DFT results

Formula, Symmetry, System, Method, Remark, Result
AmO2, Fm-3m, -, r²SCAN, -, highest spin moment of any atom 4.874 μB
PrErCu2O2S2, P4mm, -, r²SCAN, 4f levels left out, calculated band gap Eg 1.86 eV
Ti5RhSb2, I4/mcm, -, r²SCAN, -, 5p-projected electron count per Sb site in the occupied bands 3.8; band center ε_5p − EF of occupied Sb states -3.87 eV
Hg2SnSiP4, I-4, -, "HSE06, with r²SCAN's spin-orbit correction", -, calculated absorber band gap in the cell 1.17 eV
tetragonal Sc5SiSe4, "I4/m, no. 87", -, r²SCAN, -, C_abs/V of a small sphere in water (400–700 nm) 16 μm²/μm³; C_abs/V of a small sphere in water (700–1350 nm) 18 μm²/μm³
Rh4SnBi, Pmn21, (120) surface, r²SCAN, "on (120), C next to Rh, O to Bi and Rh", r2SCAN final-state (FS) energy of CO2 split into neighbouring adsorbates -0.08 eV
rhombohedral AuSbAs2, "R3m, no. 160", -, r²SCAN, -, principal component of the electric field gradient at the antimony site -3.40 ×10²¹ V/m²; Sb quadrupolar asymmetry parameter ηQ 0.00; absolute value of the nuclear quadrupole coupling constant of antimony 44.6 MHz; position of the highest-frequency peak in the antimony NQR spectrum 13.4 MHz
rhombohedral Ba4Se3S, "R-3m, no. 166", -, r²SCAN+rVV10, -, specific isochoric heat capacity cv at T = 298 K 0.238 kJ/(kg K)
Ir2Te3, R-3c, -, r²SCAN, -, average net Bader charge per Ir atom -0.34 e; average net Bader charge per Te atom 0.23 e
orthorhombic SnAs4O12, "Pbcn, no. 60", -, r²SCAN, -, bulk modulus 15 GPa
monoclinic IrPdSb, "P21/m, no. 11", -, r²SCAN, "metallic, and in good metals electrons carry most of the heat", K/μ 2.97; longitudinal wave velocity 4.06 km/s; vt 1.96 km/s; average sound velocity 2.20 km/s; θD 251 K; minimum lattice thermal conductivity 0.65 W m-1 K-1
rhombohedral YInTe2, "R-3m, no. 166", -, r²SCAN, -, calculated minimum direct energy gap 1.02 eV
rhombohedral K3B6O10Br, "R3m, no. 160", -, r²SCAN, signs depend on the cell's orientation, optical-phonon contribution to the Pockels tensor element r22 -0.27 pm/V; optical-phonon contribution to the Pockels tensor element r51 0.29 pm/V; optical-phonon contribution to the Pockels tensor element r13 0.23 pm/V; optical-phonon contribution to the Pockels tensor element r33 0.39 pm/V
orthorhombic Hf2TiRh5, "Pbam, no. 55", -, r²SCAN, -, 5d-projected electron count per Hf site in the occupied bands 2.9; band center ε_5d − EF of occupied Hf states -3.14 eV; 3d-projected electron count per Ti site in the occupied bands 2.6; band center ε_3d − EF of occupied Ti states -2.74 eV; 4d-projected electron count per Rh site in the occupied bands 8.3; band center ε_4d − EF of occupied Rh states -2.84 eV
orthorhombic Mg2PtO4, "Cmmm, no. 65", -, TASK, -, me* 1.16 m₀
trigonal Y3SbS2, "P-3m1, no. 164", 121Sb Mössbauer resonance, r²SCAN, -, isomer shift (IS) at the Sb site relative to InSb 1.58 mm/s; Sb quadrupole coupling constant -1.13 mm/s; principal component of the electric field gradient at the antimony site 2.58 ×10²¹ V/m²; Sb quadrupolar asymmetry parameter ηQ 0.00
hexagonal Hf4GePN2, "P-6m2, no. 187", -, r²SCAN, -, 3p-projected electron count per P site in the occupied bands 3.7; band center ε_3p − EF of occupied P states -3.88 eV; 2p-projected electron count per N site in the occupied bands 4.0; band center ε_2p − EF of occupied N states -5.91 eV
Cr2Al, I4/mmm, at 600 K, r²SCAN, -, median mean free path Λ of thermal energy carriers 26 nm; median speed of heat-carrying phonons 3.6 km/s; κ-weighted median phonon relaxation time 8.0 ps
monoclinic Sc2Co2Zn, "C2/c, no. 15", -, r²SCAN, -, principal component of the electric field gradient at the scandium site 2.69 ×10²¹ V/m²; Sc quadrupolar asymmetry parameter ηQ 0.53; absolute value of the nuclear quadrupole coupling constant of scandium 14.3 MHz; position of the highest-frequency peak in the scandium NQR spectrum 2.98 MHz; principal component of the electric field gradient at the cobalt site -1.88 ×10²¹ V/m²; Co quadrupolar asymmetry parameter ηQ 0.44
rhombohedral Cs8H3Br4Cl, "R-3m, no. 166", -, r²SCAN+rVV10, -, electron effective mass mn* (density of states) 0.62 m₀; electron effective density of states (Nc) at room temperature 1.2e+19 cm^-3; energy distance from the lowest conduction band to the next 0.19 eV; effective mass of a hole (m*h) 15 m₀; density-of-states mass md* for holes 13 m₀; effective density of states for holes at room temperature 1.1e+21 cm^-3
monoclinic SrLaI5, "P21/m, no. 11", -, r²SCAN+rVV10, -, principal component of the electric field gradient at the strontium site -1.87 ×10²¹ V/m²; Sr quadrupolar asymmetry parameter ηQ 0.83; absolute value of the nuclear quadrupole coupling constant of strontium 13.8 MHz; position of the highest-frequency peak in the strontium NQR spectrum 2.17 MHz; principal component of the electric field gradient at the lanthanum site -4.96 ×10²¹ V/m²; La quadrupolar asymmetry parameter ηQ 0.69
orthorhombic lutetium orthoaluminate (LuAlO3), "Pnma, no. 62", -, r²SCAN, -, net magnetic moment μ 0.00 μB per atom
BiInO4, Cmmm, -, HSE, -, calculated minimum direct energy gap 0.73 eV
trigonal Ge2SSe2Te, "P3m1, no. 156", -, LDA, -, volume per atom 21.4 Å3/atom